Simulation summary

C8H5F3O2 (space group P21/c) by r2SCAN + SOC → valence spin splitting 0.00 meV, valence spin splitting coefficient α 0.00 eV Å, conduction spin splitting 0.00 meV, conduction spin splitting coefficient α 0.00 eV Å
Li2PdI6, point defect K(Li) in a sheet, 1/8 substitution by r2SCAN → electron affinity 5.51 eV
YZrNi4Ga2 (space group P-6m2) by r2SCAN → unscreened plasma energy of free electrons 4.27 eV, least unscreened plasma energy over polarisations 2.87 eV, lowest plasmon 14.50 eV, plasmonic quality −ε1/ε2 at 633 nm 0.02, sunlight absorbed by an opaque piece 42 %, daylight through a 10 nm film 30 %
Ti5Re4Cu (space group P4/mmm) by r2SCAN → net moment 0.00 μB per atom
AgTl2TaO4 (space group Cm) by r2SCAN → lowest optical phonon at the zone centre (negative if imaginary) 20.12 cm⁻¹
Li2FeP2O7 (space group P21) by r2SCAN+U → energy above hull 13 meV/atom, density 2.92 g/cm³
Y4Bi2O (space group I4/mmm), (112)-oriented surface by RPBE → adsorption energy of whole N2 in RPBE -1.69 eV
potassium heptafluoroprotactinate(V) (space group C2/c) by TASK → theoretical excess of the least direct gap over the band gap in TASK 0.00 eV
cerium oxytelluride (space group I4/mmm) by r2SCAN → sizes of spin moments (with spin-orbit coupling, Ce) 0.91 μB, net spin moment (with spin-orbit coupling) 1.98 μB per formula unit
C17H17N3OS (space group P-1) by HSE06 → theoretical least direct gap 3.00 eV, theoretical band gap with spin-orbit coupling 2.97 eV
SnHg3S4 (space group I-42m), (100) surface, 6.0 Å film by HSE06 → surface ionization energy 6.47 eV
V5MoFe4 (space group P4/mmm), (110)-oriented surface, 8.2 Å thick layer by r2SCAN (remark: doubtful) → net moment 0.12 μB per atom
Na2CuBr4 (space group C2/m) by r2SCAN+rVV10 shifted to the HSE06 gap → theoretical onset above band gap 0.18 eV, onset of direct absorption at 10 per μm 2.47 eV, direct absorption at 589 nm 0.00 per μm, efficiency of an ideal solar cell 0.5 μm thick by direct absorption 11.8 %
ordered Cd0.5Zn0.5S0.5Se0.5 (space group Pm), (010)-oriented surface, 10.1 Å thick layer by vdW-DF-cx (remark: doubtful: it includes the strain energy of another functional's geometry) → surface energy 0.49 J/m²
Li2Pt(OH)6 (space group P-3), electrons by HSE06 + SOC → highest power factor over relaxation time (300 K) 18 ×10¹⁰ W/(m K² s), highest power factor over relaxation time (600 K) 41 ×10¹⁰ W/(m K² s), highest power factor over relaxation time (900 K) 61 ×10¹⁰ W/(m K² s)
SrLaCoFeO6 (space group Cm) by r2SCAN+U → electrons per atom (filled shells, La 5d) 1.1, band centre from the valence band top (filled shells, La 5d) -3.18 eV, electrons per atom (filled shells, La 4f) 0.2, band centre from the valence band top (filled shells, La 4f) -2.27 eV, electrons per atom (filled shells, Co 3d) 6.9, band centre from the valence band top (filled shells, Co 3d) -4.01 eV